Simulation summary

Within r2SCAN, Hf1 Mn1 Mo1 [No. 74] is found to have a cell volume V (12 atoms) of 197.9 Å³.
Within MACE-MPA-0 (machine-learned potential), C1 N3 Zr4 [No. 47] is found to have a cell volume (Z = 1) of 99.11 Å³.
K2SnMo2O8 [R3m] was studied in HSE06, where its unit cell volume (hexagonal axes, 39 atoms) equals 661.4 Å³.
Li1 Na2 O3 [No. 8] was studied in PBEsol, where its unit cell volume (Z = 4) equals 302.2 Å³.
Within r2SCAN, CoNi5 [P4/mmm] is found to have a cell volume (Z = 1) of 63.20 Å³ and a volume per atom of 10.53 Å³.
Rb2EuTa2O7 [Cmcm] was studied in PBE+U, where its unit cell volume (48 atoms) equals 746.4 Å³ and its volume per atom equals 15.55 Å³.
C2 Ni2 Y1 [No. 70] was studied in r2SCAN, where its conventional cell volume (Z = 8) equals 456.5 Å³ and its volume per atom equals 11.41 Å³.
N2 Sc1 Ti1 [No. 99] was studied in PET-OMat-S (machine-learned potential), where its cell volume (12 atoms) equals 126.1 Å³.
Within r2SCAN-L, Al8P4As3Sb [P3m1] is found to have a cell volume (16 atoms) of 355.9 Å³.
In2 K1 [No. 74] was studied in r2SCAN, where its conventional cell volume (Z = 4) equals 383.3 Å³ and its volume per atom equals 31.94 Å³.
Al3 As2 B2 P3 [No. 160] was studied in OFR2, where its unit cell volume (hexagonal axes) equals 532.2 Å³ and its number of formula units Z equals 3.
Within HSE12s, Ga1 Mn3 [No. 25] is found to have a unit-cell volume of 72.68 Å³ and a number of formula units Z of 1.
C3 Hf1 Ta2 [No. 139] was studied in LDA, where its conventional cell volume equals 132.4 Å³ and its number of atoms in the cell equals 12.
Within HSE06, dolomite-type BaSn(BO$_3$)$_2$ is found to have a cell volume (hexagonal axes, 30 atoms) of 387.3 Å³ and a volume per atom of 12.91 Å³.
LaTi3O6 [P-1] was studied in r2SCAN+U, where its cell volume V (40 atoms) equals 460.4 Å³.
Within r2SCAN, Cu1 K1 Sc2 Se4 [No. 160] is found to have a volume of the unit cell (hexagonal axes) of 562.1 Å³ and a number of atoms in the cell of 24.
As1 Bi1 Sc2 [No. 166] was studied in PET-OMat-S (machine-learned potential), where its volume of the conventional unit cell (hexagonal axes) equals 286.1 Å³ and its number of atoms in the cell equals 12.
TiIrRu2Si4 [Pm] was studied in SevenNet-l3i5 (machine-learned potential), where its cell volume (8 atoms) equals 109.0 Å³.
Within r2SCAN, B6 Na5 O12 Rb1 [No. 5] is found to have a volume of the unit cell (48 atoms) of 568.3 Å³.
Within PBE, alpha-lithium aluminum oxide is found to have a volume of the unit cell (hexagonal axes) of 99.09 Å³ and a number of atoms in the cell of 12.
ordered CsCl$_{0.5}$Br$_{0.5}$ [No. 166] was studied in PET-MAD-S 1.6+D3(BJ) (machine-learned potential), where its unit cell volume (hexagonal axes) equals 534.0 Å³, its number of atoms in the cell equals 12 and its volume per atom equals 44.50 Å³.
Within MACE-MPA-0 (machine-learned potential), As1 Ga2 In2 N3 [No. 25] is found to have a unit cell volume of 130.3 Å³, a number of atoms in the cell of 8 and a volume per atom of 16.28 Å³.
Within r2SCAN+rVV10, ordered K$_{0.5}$Na$_{1.5}$Al$_2$Se$_3$ [No. 12] is found to have a volume of the unit cell of 693.0 Å³ and a number of atoms in the cell of 28.
Within HSE06, Au1 Lu1 O2 [No. 166] is found to have a conventional cell volume (hexagonal axes, 12 atoms) of 191.0 Å³.